First-principles data

yttrium manganese gallium carbide (YMn2Ga2C) in P4/mmm
functional: HSE06 hybrid DFT
remark: other calculations of this phase find no net moment
total magnetic moment: 5.86 μB/formula unit

MgB2O4 in P21
functional: r²SCAN0
total magnetic moment: 0.00 μB/formula unit

orthorhombic HfTaB$_{2}$ in #38
functional: r2SCAN meta-GGA
total magnetic moment: 0.00 μB/formula unit

hexagonal U$_{3}$MnSb$_{5}$ in #193
functional: DFT (PBE)
total magnetic moment: 10.94 μB/formula unit

orthorhombic EuCdGeSe$_{4}$ in #40
functional: RPBE
remark: in its own antiferromagnetic order
total magnetic moment: 0.00 μB/formula unit

orthorhombic La$_{2}$ThAl in #63
functional: r2SCAN meta-GGA
total magnetic moment: 0.00 μB/formula unit

Mg2ZnNiO4 in Cmmm
functional: DFT (PBEsol)
remark: not the ground state
total magnetic moment: 2.0 μB/formula unit

C14 TaMn$_{2}$
functional: LAK
remark: doubtful; other calculations of this phase find no net moment
total magnetic moment: 2.74 μB/formula unit

triclinic La$_{17}$Bi$_{6}$GaO$_{36}$ in #1
functional: r²SCANh
total magnetic moment: 0.00 μB/formula unit

tetragonal CaFeRuGe$_{2}$ in #119
functional: r2SCAN meta-GGA
total magnetic moment: 2.51 μB/formula unit

Y166 in P6/mmm, #191
functional: r2SCAN meta-GGA
remark: the magnetic order is undecided
total magnetic moment: 20.86 μB/formula unit

orthorhombic TiWP$_{2}$ in #44
functional: r2SCAN meta-GGA
total magnetic moment: 0.00 μB/formula unit

CoCr2As2O10 in P21/c
functional: r2SCAN meta-GGA
remark: another spin order may be lower
total magnetic moment: 1.01 μB/formula unit

La3InC in Pm-3m
functional: r²SCAN+rVV10
total magnetic moment: 0.00 μB/formula unit

CePd2In intermetallic in Fm-3m
functional: DFT-LDA
total magnetic moment: 0.36 μB/formula unit

monoclinic IrSCl$_{3}$ in #4
functional: r²SCAN+rVV10
total magnetic moment: 0.00 μB/formula unit

SrDyAlO4 in I4mm
functional: r2SCAN meta-GGA
remark: 4f moments left out
total magnetic moment: 0.00 μB/formula unit

Cr3Te4 in C2/m
functional: r2SCAN meta-GGA
total magnetic moment: 10.00 μB/formula unit

MgMnSi2O6 in P21/c
functional: r²SCAN+U
remark: the magnetic order is undecided
total magnetic moment: 0.00 μB/formula unit

orthorhombic NbFeSn in #62
functional: r2SCAN meta-GGA
total magnetic moment: 0.00 μB/formula unit

Sr2Cu2CoO2S2 in I4/mmm
functional: r2SCAN meta-GGA
total magnetic moment: 0.00 μB/formula unit

orthorhombic MgNi$_{5}$As$_{4}$ in #38
functional: r²SCAN+rVV10
total magnetic moment: 0.00 μB/formula unit

tetragonal ZrTi$_{3}$As$_{2}$ in #107
functional: r2SCAN meta-GGA
total magnetic moment: 0.00 μB/formula unit

tetragonal Ca$_{2}$TiVO$_{6}$ in #123
functional: DFT (PBEsol)
remark: doubtful; another spin order may be lower
total magnetic moment: 0.52 μB/formula unit